First-principles data

With r²SCAN+U, we obtain for Mg1 Mn1 O4 Sn1 [Imma] a bulk modulus B of 143 GPa.
Calculations on Al4 Ba2 Ga3 Zn1 [P-4m2] with r²SCAN yield an unscreened intraband plasma energy of 3.62 eV, a smallest principal Drude plasma energy ħω_p of 1.73 eV, a lowest volume plasmon energy E_p of 11.99 eV, an α_s (opaque sample) of 41 %, a visible transmittance T_vis at a film thickness of 10 nm of 15 % and a width of the hyperbolic region of 0.00 eV.
With r²SCAN, we obtain for the (100) surface of YPd3Au4 [I4/mmm] (6.1 Å film) an E_vac − E_F of 4.7 eV.
Calculations on the Mo(110)–Al2O3(0001) (corundum structure) interface with r²SCAN+rVV10 (remark: this method failed a lab check: a work of adhesion's change between two substrates) yield a work of interfacial separation per unit area of 1.42 J/m^2, a W_adh (upper limit 2 × metal surface energy) of 1.42 J/m^2 and a Young's contact angle of 125 degrees.
Calculations on an orthorhombic LaGaO3(100)/cubic AgCl(110) junction with r²SCAN+rVV10 yield an interface separation energy of 1.21 J/m^2, a shortest film–substrate distance of 2.15 Å and an interface dipole of 0.250 eV.
Calculations on Ga1 Pd1 Rh1 Ti1 [I-4m2] with r²SCAN yield a principal EFG component V_zz at the Pd site of -0.52 ×10²¹ V/m², a Pd-site field-gradient asymmetry parameter of 0.00, a magnitude of e²qQ/h at the Pd site of 8.27 MHz, a highest NQR transition frequency for Pd of 2.48 MHz, a principal EFG component V_zz at the Ga site of 0.62 ×10²¹ V/m² and a Ga-site field-gradient asymmetry parameter of 0.00.
Experimentally, I5 Nb1 (phase not stated) has a band gap of 1.0 eV. Calculations on I5 Nb1 [P-1] (on the r2SCAN+rVV10 structure) with HISS yield a calculated electronic band gap of 1.5 eV.
With r²SCAN, we obtain for B6 Ba1 F2 O24 Si3 Y6 [P3m1] an ε(0) of 10.
With r²SCAN, we obtain for Au1 Pd1 Zr2 [P4/mmm] a magnitude of e²qQ/h at the Pd site of 21.8 MHz and a highest NQR transition frequency for Pd of 6.53 MHz.
Calculations on Ga1 In1 S3 [Cmc21] (-0.75% biaxial strain in the (010) plane) with rVV10 yield a lowest zone-center optical phonon frequency (negative if imaginary) of 39.20 cm⁻¹.
Calculations on Ag2 Ge1 S2 Te1 [Cmc21] (+3% shear strain between [010] and [001]) with PET-MAD-S 1.6 (machine-learned potential) yield a lowest zone-center optical phonon frequency (negative if imaginary) of 23.02 cm⁻¹.
With r²SCAN, we obtain for Sr2ScAg3Sn4 [P-4m2] an unscreened intraband plasma energy of 3.91 eV, a smallest principal Drude plasma energy ħω_p of 0.95 eV, a lowest volume plasmon energy E_p of 11.80 eV, a quasi-static Q_LSPR (−ε_1/ε_2) at 633 nm of 0.10, an α_s (opaque sample) of 45 % and a visible transmittance T_vis at a film thickness of 10 nm of 34 %.
With HSE, we obtain for AgCuPS4 [I-4] a N(E) within ~0.2 eV of E_F of 0.527 states/eV per atom, a Voigt–Reuss–Hill shear modulus of 10.56 GPa, a Young's modulus (Voigt–Reuss–Hill average) of 29.16 GPa, an elastic constant C11 of 56.86 GPa, an elastic constant C12 of 32.31 GPa and an elastic constant C13 of 35.37 GPa.
Calculations on VCrNiIr [Pmmm] with r²SCAN yield a real part of the relative permittivity at 633 nm of 7.4 and an imaginary part of the relative permittivity at 633 nm of 43.
With r²SCAN, we obtain for Cr1 O8 Sc2 Te1 [Cmmm] a mean Sc on-site force constant of 250 N/m, a mean Cr on-site force constant of 356 N/m, a mean Te on-site force constant of 667 N/m and a mean O on-site force constant of 222 N/m.
With r²SCAN, we obtain for Y2IrCuGa4 [Amm2] a ρ × λ (worst axis) of 35.6 ×10⁻¹⁶ Ω m².
Calculations on Mg7Si8O22F2 [Pnnm] with r²SCAN yield an elastic tensor component C11 of 239 GPa, an elastic tensor component C12 of 41.1 GPa, an elastic tensor component C13 of 69.3 GPa, an elastic tensor component C22 of 130 GPa, an elastic tensor component C23 of 48.6 GPa and an elastic tensor component C33 of 191 GPa.
With r²SCAN+rVV10 and r²SCAN, we obtain for Al1 Cd1 Cu1 Te3 [Cm] an elastic tensor component C44 of 25.3 GPa, an elastic tensor component C55 of 23.0 GPa, an elastic tensor component C66 of 15.2 GPa, an elastic tensor component C15 of -2.3 GPa, an elastic tensor component C25 of -6.4 GPa and an elastic tensor component C35 of 9.1 GPa.
Calculations on S interstitial migration in bixbyite Y2O3 (+2 charge state) with HSE yield a three-dimensional migration energy of 1.28 eV.
With r²SCAN+rVV10, we obtain for Ba1 Se4 Sm2 [Pnma] a ΔH_f of -2.3 eV/atom.
Calculations on Sr4Zn3F14 [P-62m] with r²SCAN (remark: has imaginary modes) yield a most negative vibrational frequency of the lattice of -21 cm⁻¹, a largest phonon frequency in the Brillouin zone of 501 cm⁻¹ and a highest zone-centre LO frequency of 499 cm⁻¹.
Calculations on Cl2 Ge1 O1 [Pnna] with r²SCAN+rVV10 shifted to the HSE06 gap yield a direct-transition absorption onset at α = 1 × 10⁴ cm⁻¹ of 5.76 eV, a calculated absorption onset energy minus bandgap of 0.14 eV, a direct-transition absorption onset at α = 10 × 10⁴ cm⁻¹ of 6.25 eV, an α at 589 nm (direct transitions only) of 0.00 per μm and an ideal solar cell efficiency for a 0.5 μm thick absorber with direct absorption only of 0.0 %.
With r²SCAN shifted to the HSE06 gap, we obtain for Ca1 H4 Mg1 Ni1 [P213] a n(0) of 2.41, an optical dielectric constant of 5.83, an optical constant n at 589 nm of 2.66, an Abbe number V_d of 6.4, a direct-transition absorption onset at α = 1 × 10⁴ cm⁻¹ of 3.01 eV and a calculated absorption onset energy minus bandgap of 0.15 eV.
Calculations on O2 Sn1 Th2 [I4/mmm] with r²SCAN yield a ΔH_f of -2.8 eV/atom.